Computed values

crystal & space group & system & method & power conversion efficiency (PCE) under sunlight [%] & open-circuit voltage (V$_{OC}$) in sunlight [V] & short-circuit current per unit incident power under solar illumination [mA/W] & fill factor under solar illumination [%] \\
\hline
wurtzite AlP & P6$_3$mc & light: sun, lifetime: 1, gap: HSE06, bands: semilocal & a photovoltaic cell's simulation (drift-diffusion, with HSE06's gap and AMSET on r2SCAN's bands) & 0.3 & 1.61 & 2 & 75 \\